Computed values

Formula, Symmetry, Theory, Magnetic moment per atom [μB/atom]
LiBiO3 (lithium bismuthate), "Pnna, No. 52", r2SCAN, 0.00
Ba3 Cl2 In2 O5, "I4/mmm, No. 139", r2SCANh, 0.00
Be1 N2 W1, "P-6m2, No. 187", r2SCAN, 0.00
Au1 Li2 Pd1, "I4/mmm, No. 139", r2SCAN, 0.00
H7 Ir1 Yb1, "P-4, No. 81", r2SCAN+D4, 0.00
Fe2 V1, "I4/mmm, No. 139", r2SCAN, 1.13
I1 Te1 V1, "F-43m, No. 216", r2SCAN, 0.67
Br6 Cs3 Sb1, "R-3c, No. 167", r2SCAN+rVV10, 0.00
Co6 Cu1 Ni5, "P3m1, No. 156", r2SCAN, 1.20
B5 C1 Na1, "Pnma, No. 62", r2SCAN+rVV10, 0.00
Cr1 Na1 O6 Tc2, "R3, No. 146", r2SCAN+U, 0.30
Ru2HfSi, Fm-3m, PBE, 0.00
LuPO4 (lutetium orthophosphate), "Cmcm, No. 63", r2SCAN, 0.00
F14 N3 Re3, "P1, No. 1", r2SCAN, 0.00
C1 Sb1 Ti2, "P63/mmc, No. 194", PBEsol, 0.00
Au3 Bi2 K3, "C2/m, No. 12", r2SCAN+rVV10, 0.00